ZnNiF5 (P21/c) by r2SCAN+U shifted to the HSE06 gap → refractive index at long wavelengths 1.74, electronic permittivity 3.02, refractive index at 589 nm 1.81, birefringence at long wavelengths 0.243, birefringence at 589 nm 0.304, Abbe number 13
CaPdO3 (P2_1/m) by r2SCAN shifted to the HSE06 gap → refractive index at long wavelengths 2.65, electronic permittivity 7.02, refractive index at 589 nm 2.93, birefringence at long wavelengths 0.230, birefringence at 589 nm 0.243, onset of direct absorption at 1 per μm 2.28 eV
Sr6Si2NBr (Fm-3m) by r2SCAN+rVV10 shifted to the HSE06 gap → refractive index at long wavelengths 3.91, electronic permittivity 15.3, refractive index at 589 nm 3.48, onset of direct absorption at 1 per μm 0.49 eV, calculated onset above band gap 0.02 eV, onset of direct absorption at 10 per μm 0.96 eV
Pu3TeCl7 (P3m1) by r2SCAN+rVV10 shifted to the HSE06 gap → refractive index at long wavelengths 1.88, electronic permittivity 3.54, refractive index at 589 nm 1.97, birefringence at long wavelengths 0.148, birefringence at 589 nm 0.209, Abbe number 9.5
Cs2RbCd2Cl7 (I4/mmm) by r2SCAN+rVV10 shifted to the HSE06 gap → refractive index at long wavelengths 1.72, electronic permittivity 2.96, refractive index at 589 nm 1.75, birefringence at long wavelengths 0.005, birefringence at 589 nm 0.006, Abbe number 36
BaSrBiInO6 (P42/nnm) by r2SCAN shifted to the HSE06 gap → refractive index at long wavelengths 2.16, electronic permittivity 4.69, refractive index at 589 nm 2.40, birefringence at long wavelengths 0.001, birefringence at 589 nm 0.006, onset of direct absorption at 1 per μm 2.21 eV
double perovskite Sm2MgIrO6 by r2SCAN shifted to the HSE06 gap → refractive index at long wavelengths 2.43, electronic permittivity 5.91, refractive index at 589 nm 1.25, birefringence at long wavelengths 0.226, birefringence at 589 nm 0.417, onset of direct absorption at 1 per μm 1.52 eV
MnThI6 (P-31m) by r2SCAN+U+rVV10 shifted to the HSE06 gap → refractive index at long wavelengths 2.13, electronic permittivity 4.56, refractive index at 589 nm 2.24, birefringence at long wavelengths 0.088, birefringence at 589 nm 0.106, Abbe number 14
LuAuSn (F-43m) by r2SCAN shifted to the HSE06 gap → refractive index at long wavelengths 4.20, electronic permittivity 17.6, refractive index at 589 nm 5.60, onset of direct absorption at 1 per μm 1.37 eV, calculated onset above band gap 1.24 eV, onset of direct absorption at 10 per μm 1.62 eV
Gd2Ti2O7 (Fd-3m) by r2SCAN shifted to the HSE06 gap → refractive index at long wavelengths 2.22, electronic permittivity 4.93, refractive index at 589 nm 2.29, Abbe number 24, onset of direct absorption at 1 per μm 4.52 eV, calculated onset above band gap 0.10 eV; vs measured: Gd2Ti2O7 (Fd-3m): refractive index 2.34 (film, approximate)
C28H18N4O8Zn2 (P-1) by r2SCAN+rVV10 shifted to the HSE06 gap → refractive index at long wavelengths 1.79, electronic permittivity 3.20, refractive index at 589 nm 1.84, birefringence at long wavelengths 0.289, birefringence at 589 nm 0.320, Abbe number 21
SrBiCuS3 (Pnma) by r2SCAN shifted to the HSE06 gap → refractive index at long wavelengths 2.83, electronic permittivity 8.03, refractive index at 589 nm 3.20, birefringence at long wavelengths 0.079, birefringence at 589 nm 0.183, onset of direct absorption at 1 per μm 2.27 eV
magnesium metavanadate (MgV2O6) (C2/m) by r2SCAN shifted to the HSE06 gap → refractive index at long wavelengths 2.04, electronic permittivity 4.16, refractive index at 589 nm 2.11, birefringence at long wavelengths 0.132, birefringence at 589 nm 0.138, Abbe number 21
Ca3VN3 (Cmcm) by r2SCAN shifted to the HSE06 gap → refractive index at long wavelengths 2.68, electronic permittivity 7.16, birefringence at long wavelengths 0.785, birefringence at 589 nm 0.994, onset of direct absorption at 1 per μm 1.89 eV, calculated onset above band gap 0.00 eV
CaMgSe2 (R-3m) by r2SCAN shifted to the HSE06 gap → refractive index at long wavelengths 2.36, electronic permittivity 5.56, refractive index at 589 nm 2.48, birefringence at long wavelengths 0.008, birefringence at 589 nm 0.012, Abbe number 15
NaCaTmBr6 (P-31c) by r2SCAN+rVV10 shifted to the HSE06 gap → refractive index at long wavelengths 1.79, electronic permittivity 3.22, refractive index at 589 nm 1.83, birefringence at long wavelengths 0.014, birefringence at 589 nm 0.015, Abbe number 33
CaNi(CO3)2 (R-3) by r2SCAN+U shifted to the HSE06 gap → refractive index at long wavelengths 1.71, electronic permittivity 2.94, refractive index at 589 nm 1.73, birefringence at long wavelengths 0.193, birefringence at 589 nm 0.204, Abbe number 54
CaMn2As2 (I4/mmm) by r2SCAN shifted to the HSE06 gap → refractive index at long wavelengths 3.62, electronic permittivity 13.1, refractive index at 589 nm 4.00, birefringence at long wavelengths 0.294, birefringence at 589 nm 0.715, onset of direct absorption at 1 per μm 1.30 eV
InGa2CrS6 (C2/c) by r2SCAN shifted to the HSE06 gap → refractive index at long wavelengths 2.62, electronic permittivity 6.88, refractive index at 589 nm 2.89, birefringence at long wavelengths 0.043, birefringence at 589 nm 0.061, onset of direct absorption at 1 per μm 2.29 eV
Sr2SeCl2 (R-3m) by r2SCAN+rVV10 shifted to the HSE06 gap → refractive index at long wavelengths 1.86, electronic permittivity 3.45, refractive index at 589 nm 1.91, birefringence at long wavelengths 0.043, birefringence at 589 nm 0.051, Abbe number 24
calcium chlorite (Ca(ClO2)2) (Ccce) by r2SCAN+rVV10 shifted to the HSE06 gap → refractive index at long wavelengths 1.79, electronic permittivity 3.19, refractive index at 589 nm 1.81, birefringence at long wavelengths 0.104, birefringence at 589 nm 0.111, Abbe number 45
NiZrBr6 (P-31m) by r2SCAN+U+rVV10 shifted to the HSE06 gap → refractive index at long wavelengths 2.06, electronic permittivity 4.25, refractive index at 589 nm 2.15, birefringence at long wavelengths 0.127, birefringence at 589 nm 0.153, Abbe number 16
AgGaCr4S8 (F-43m) by r2SCAN shifted to the HSE06 gap → refractive index at long wavelengths 2.93, electronic permittivity 8.56, refractive index at 589 nm 3.43, onset of direct absorption at 1 per μm 1.93 eV, calculated onset above band gap 0.13 eV, onset of direct absorption at 10 per μm 2.50 eV
BaLaCuTe2Se (Cmcm) by r2SCAN+rVV10 shifted to the HSE06 gap → refractive index at long wavelengths 2.75, electronic permittivity 7.55, refractive index at 589 nm 3.16, birefringence at long wavelengths 0.035, birefringence at 589 nm 0.128, onset of direct absorption at 1 per μm 2.06 eV
Ca2AgScSe4 (P2/m) by r2SCAN shifted to the HSE06 gap → refractive index at long wavelengths 2.57, electronic permittivity 6.62, refractive index at 589 nm 2.85, birefringence at long wavelengths 0.122, birefringence at 589 nm 0.254, onset of direct absorption at 1 per μm 2.41 eV
ordered CuBr1.5Cl0.5 (C2/m) by r2SCAN+rVV10 shifted to the HSE06 gap → refractive index at long wavelengths 2.25, electronic permittivity 5.08, refractive index at 589 nm 2.75, birefringence at long wavelengths 0.624, birefringence at 589 nm 1.384, onset of direct absorption at 1 per μm 2.19 eV
NaOsBr5 (C2/c) by r2SCAN+rVV10 shifted to the HSE06 gap → refractive index at long wavelengths 2.47, electronic permittivity 6.10, refractive index at 589 nm 2.63, birefringence at long wavelengths 0.135, birefringence at 589 nm 0.481, onset of direct absorption at 1 per μm 1.33 eV
CaLaAlO4 (I4mm) by r2SCAN shifted to the HSE06 gap → refractive index at long wavelengths 1.93, electronic permittivity 3.74, refractive index at 589 nm 1.96, birefringence at long wavelengths 0.030, birefringence at 589 nm 0.031, Abbe number 47
CaMo2O2(PO4)2 (C2/c) by r2SCAN+U shifted to the HSE06 gap → refractive index at long wavelengths 2.27, electronic permittivity 5.17, birefringence at long wavelengths 0.813, birefringence at 589 nm 0.431, onset of direct absorption at 1 per μm 1.72 eV
KNaS2O7 (P-1) by r2SCAN shifted to the HSE06 gap → refractive index at long wavelengths 1.55, electronic permittivity 2.39, refractive index at 589 nm 1.56, birefringence at long wavelengths 0.006, birefringence at 589 nm 0.006, Abbe number 81
FrSeO2Cl (P2_1/m) by r2SCAN+rVV10 shifted to the HSE06 gap → refractive index at long wavelengths 1.88, electronic permittivity 3.54, refractive index at 589 nm 1.99, birefringence at long wavelengths 0.411, birefringence at 589 nm 0.607, onset of direct absorption at 1 per μm 3.17 eV
Na4PbSi2Se6 (C2) by r2SCAN shifted to the HSE06 gap + spin-orbit coupling → refractive index at long wavelengths 2.47, electronic permittivity 6.08, refractive index at 589 nm 2.70, birefringence at long wavelengths 0.149, birefringence at 589 nm 0.188, onset of direct absorption at 1 per μm 2.61 eV